First-principles data

Calculations on C7H10NO5P (P-1) with r2SCAN+D3(BJ) yield a largest N–ligand distance in the first coordination shell of 1.044 angstrom.
Calculations on holes in magnesium pyrovanadate (C2/c) with r2SCAN+SOC (remark: The holes are so heavy that they may hop rather than move in bands, which the calculation assumes) yield a thermopower S with 1e+18 carriers/cm³ at 300 K of 734 μV K⁻¹, a thermopower S with 1e+19 carriers/cm³ at 300 K of 536 μV K⁻¹, a thermopower S with 1e+20 carriers/cm³ at 300 K of 340 μV K⁻¹ and a thermopower S with 1e+21 carriers/cm³ at 300 K of 160 μV K⁻¹.
With r2SCAN, we obtain for a Ru3Y/HfO2 stack (remark: a learned potential made the glass) an electrode work function (WF) after interface cleavage of 2.906 eV and a W_sep (unrelaxed) of 3.332 J m-2.
With r2SCAN, we obtain for Hf3Co8Pd (R3m) a Hf 5d partial density of states at the Fermi level per eV per Hf atom of 0.55, a Co 3d partial density of states at the Fermi level per eV per Co atom of 0.88 and a Pd 4d partial density of states at the Fermi level per eV per Pd atom of 0.30.
Calculations on Pt7Cu2Zn11 (P4/mmm) with r2SCAN yield a ΔE_f of -0.48 eV per atom.
Calculations on pyrochlore Pt2In2O7 with r2SCAN yield a Pt 5d PDOS per atom integrated over occupied states of 7.6, a platinum 5d band centre (filled states only, valence band top at zero) of -3.39 eV, an In 5s PDOS per atom integrated over occupied states of 0.6, an indium 5s band centre (filled states only, valence band top at zero) of -4.98 eV, an In 5p PDOS per atom integrated over occupied states of 0.7 and an indium 5p band centre (filled states only, valence band top at zero) of -3.63 eV.
Calculations on Ca2Pd6As (C2/m) with r2SCAN yield a shear modulus μ of 31.4 GPa, a Young's modulus (Y) of 86.3 GPa, a Poisson coefficient of 0.37, a mass per unit volume of 8.13 g/cc, an inverse volume compressibility of 113 GPa and an A_U of 0.54.
Calculations on WNi4Pt4 (I4/mmm) with r2SCAN yield an elastic constant C11 of 363 GPa, an elastic constant C12 of 153 GPa, an elastic constant C13 of 211 GPa, an elastic constant C33 of 364 GPa, an elastic constant C44 of 123 GPa and an elastic constant C66 of 64.5 GPa.
With r2SCAN, we obtain for amorphous Ni55N20Al14B11 (remark: a learned potential made the glass) a c_v (harmonic, 500 K) of 0.567 J/g·K and a c_v (harmonic, 600 K) of 0.582 J/g·K.
With r2SCAN, we obtain for K3NpO2F5 (I41/a) an energy above hull (E_hull) of 0.0 meV per atom, an E_coh of 4.75 eV per atom, a mass per unit volume of 4.29 g/cc and an energy of formation including the spin-orbit interaction of -3.216 eV per atom.
Calculations on Ta3AlC2 (P63/mmc) (at 16 GPa) with PET-MAD-S 1.6 (machine-learned potential) yield a lowest ω_opt(Γ) (< 0 if imaginary) of 56.08 cm^-1.
Calculations on Ca2Pt4GaSn3 (P-4m2) with r2SCAN yield an Im ε_inter at ħω = 0.5 eV of 89, an Im ε_inter at ħω = 0.75 eV of 62, an Im ε_inter at ħω = 1 eV of 35, an Im ε_inter at ħω = 1.25 eV of 24, an Im ε_inter at ħω = 1.5 eV of 18 and an Im ε_inter at ħω = 2 eV of 11.